Pm-3m LaB6(111) on R-3c TeO3(0001), fit 2 | r2SCAN+rVV10 (remark: this method failed a lab check: work of separation) | work of separation 5.52 J/m²
monolayer MoTe2 on As(0001) | r2SCAN+rVV10 | unrelaxed work of separation 0.274 J/m² | spacing 3.61 Å | work function of the contact 4.28 eV | change of vacuum level on adding the sheet -0.111 eV
film of Fm3̄m sodium chloride (100) on P4/nmm lanthanum copper oxysulfide (102) | r2SCAN+rVV10 with HSE06 band edges | valence offset (film less substrate) -3.31 eV | conduction offset (film less substrate) 0.518 eV
MgPd₄Ga₂Al [R3̄m, no. 166] | r2SCAN | reflectance (450 nm) 23 % | reflectance (550 nm) 55 % | reflectance (633 nm) 83 % | reflectance (650 nm) 86 %